wurtzite SiGe was studied in PET-OMAD-S (machine-learned potential), where its conventional cell volume equals 84.77 Å³, its number of formula units Z equals 2 and its volume per atom equals 21.19 Å³.
Within r2SCAN, O2 Sn1 (space group Pbca) is found to have a conventional cell volume (24 atoms) of 262.5 Å³ and a volume per atom of 10.94 Å³.
Within optB88-vdW, Ge3 Si5 V2 W2 (space group Pm) is found to have a conventional cell volume of 171.3 Å³, a number of formula units Z of 1 and a volume per atom of 14.28 Å³.
Within rev-vdW-DF2, C1 Sn1 (space group P6<sub>3</sub>/mmc) is found to have a conventional cell volume (Z = 2) of 82.97 Å³ and a volume per atom of 20.74 Å³.
Within r2SCAN, Ba3 Mg2 Zn4 (space group C2/m) is found to have a conventional cell volume of 549.7 Å³ and a number of formula units Z of 2.
Ca1 Cu2 Pd2 Zn2 (space group Imm2) was studied in PET-OMAD-S (machine-learned potential), where its conventional cell volume equals 212.0 Å³, its number of atoms in the cell equals 14 and its volume per atom equals 15.15 Å³.
Bi2 Te3 (space group R-3m) was studied in PBE+D3(BJ), where its conventional cell volume (hexagonal axes) equals 501.4 Å³ and its number of atoms in the cell equals 15.
Within AM05, rock-salt TaC (space group Fm-3m) is found to have a conventional cell volume (8 atoms) of 87.33 Å³.
Fe1 Ge1 Ta1 (space group Pnma) was studied in r2SCAN+rVV10, where its conventional cell volume (Z = 4) equals 172.7 Å³.
Ag8Ga (space group I4/mmm) was studied in PBEsol, where its conventional cell volume (18 atoms) equals 297.4 Å³.
Within r2SCAN, Y3Ni2Au (space group P4/mmm) is found to have a conventional cell volume of 122.7 Å³ and a number of formula units Z of 1.
Al1 La1 O6 Sc1 Y1 (space group R3) was studied in PET-MAD-S 1.6 (machine-learned potential), where its conventional cell volume (hexagonal axes) equals 352.6 Å³ and its number of formula units Z equals 3.
Al8P4As3Sb (space group P3m1) was studied in PET-MAD-S 1.6+D3(BJ) (machine-learned potential), where its conventional cell volume equals 354.1 Å³ and its number of formula units Z equals 1.
Mg1 O3 Si1 (space group C2/m) was studied in MACE-MPA-0 (machine-learned potential), where its conventional cell volume equals 208.4 Å³ and its number of formula units Z equals 4.
Within r2SCAN, Fe1 O5 Sb1 Sr1 (space group Pbam) is found to have a conventional cell volume (32 atoms) of 422.4 Å³.
Al1 N1 Zr2 (space group P6<sub>3</sub>/mmc) was studied in r2SCAN, where its conventional cell volume equals 131.2 Å³, its number of atoms in the cell equals 8 and its volume per atom equals 16.40 Å³.
Within r2SCAN, Ag2 Mg1 Sr6 (space group Immm) is found to have a conventional cell volume of 1445 Å³ and a number of formula units Z of 4.
Within r2SCAN+U, BaCo(SO4)2 (space group P4/ncc) is found to have a conventional cell volume (Z = 4) of 653.8 Å³.
Within TM, Cl2 Cs2 F4 Hf1 (space group C2/m) (remark: doubtful: it relaxed to a cell whose proportions differ from the given one's by over 8%) is found to have a conventional cell volume (Z = 2) of 416.6 Å³.
Mg15 O32 Pd1 Si8 (space group R-3m) was studied in r2SCAN0, where its conventional cell volume (hexagonal axes) equals 1561 Å³ and its number of formula units Z equals 3.
O3 Pr2 (space group C2/m) was studied in r2SCAN, where its conventional cell volume (30 atoms) equals 486.9 Å³ and its volume per atom equals 16.23 Å³.
Ag1 In2 Sc1 (space group Fm-3m) was studied in PBEsol, where its conventional cell volume (16 atoms) equals 328.0 Å³ and its volume per atom equals 20.50 Å³.
Within r2SCAN, chalcopyrite CdSiSb<sub>2</sub> is found to have a conventional cell volume (Z = 4) of 485.3 Å³.
CuNbTe2 (space group P21/m) was studied in r2SCAN+rVV10, where its conventional cell volume equals 178.2 Å³, its number of formula units Z equals 2 and its volume per atom equals 22.28 Å³.
Within r2SCAN, NiFeO2(OH)2 (space group Fdd2) is found to have a conventional cell volume (64 atoms) of 496.6 Å³.
C (space group R-3m) was studied in rev-vdW-DF2, where its conventional cell volume (hexagonal axes, 12 atoms) equals 107.1 Å³ and its volume per atom equals 8.926 Å³.
B1 In1 N1 P1 (space group R3m) was studied in PET-OMat-S (machine-learned potential), where its conventional cell volume (hexagonal axes) equals 169.4 Å³ and its number of formula units Z equals 3.
Sr2Mg2Ga (space group C2/c) was studied in r2SCAN, where its conventional cell volume (Z = 4) equals 619.4 Å³.
Within SevenNet-l3i5 (machine-learned potential), ordered Ge<sub>0.5</sub>Si<sub>0.5</sub>O<sub>2</sub> (space group C2) is found to have a conventional cell volume (24 atoms) of 415.3 Å³.
Cd1 Cu2 S4 Si1 (space group Pmn2<sub>1</sub>) was studied in vdW-DF-cx, where its conventional cell volume equals 302.4 Å³ and its number of atoms in the cell equals 16.
Lu1 O3 Y1 (space group R32) was studied in PBE, where its conventional cell volume (hexagonal axes, 30 atoms) equals 431.9 Å³.
Within r2SCAN, K2 O2 (space group P-62m) is found to have a conventional cell volume (Z = 3) of 214.8 Å³.